Simulation summary

| Crystal | Symmetry | Method | Remark | Result |
|---|---|---|---|---|
| CaBeI₄ | Cmcm | r²SCAN+rVV10 | - | volume of the unit cell 879.4 Å³; number of atoms in the cell 24; volume per atom 36.64 Å³ |
| cubic CaRuO3 | Pm-3m | GGA-PBE | - | unit cell volume (5 atoms) 60.23 Å³ |
| Sr₂Mn₄SiGe₃ | Amm2 | GGA-PBEsol | doubtful: it relaxed to a cell whose proportions differ from the given one's by over 8% | volume of the conventional unit cell 355.5 Å³; number of formula units Z 2 |
| rock-salt TaC | Fm3̄m | r²SCAN | - | volume of the unit cell (Z = 4) 88.93 Å³ |